RuOs2 [Cmcm]; r²SCAN; K0 401 GPa